Formula; Symmetry; System; Functional; Remark; Eb of one added Ga atom [eV]
YZr3N4; Pm-3m; interstitial Ga; r²SCAN; with one N atom pushed out of its site, with the framework broken; -6.15